Calculated properties

At the r2SCAN+rVV10 level, cubic Sn3As4 (111) (space group P-43m) (remark: may be polar) shows a surface energy of 0.75 J/m². According to DFT-r2SCAN, orthorhombic YScPd (100) (space group Pnma) (terminated by Pd over Sc) has a surface energy of 1.35 J/m². According to HSE12s, tetragonal PtCu2 (001) (space group I41/amd) (film thickness 11.1 Å) (remark: doubtful: it includes the strain energy of another functional's geometry) has a surface energy of 1.67 J/m². At the r2SCAN+rVV10 level, the (010) surface of CaHgPoTe (space group Pmmm) shows a surface energy of 0.38 J/m². At the DFT-PBEsol level, A15 Mo3Al (111) shows a surface energy of 3.42 J/m². According to r2SCAN+rVV10, orthorhombic Zn3SbTe2 (021) (space group Cmc21) has a surface energy of 0.40 J/m². At the DFT-r2SCAN level, hexagonal ordered W0.5Mo0.5B4 (10-11) (space group P-6m2) shows a surface energy of 3.01 J/m². According to DFT-PBEsol, monoclinic Zr5N6 (131) (space group C2/m) has a surface energy of 1.32 J/m².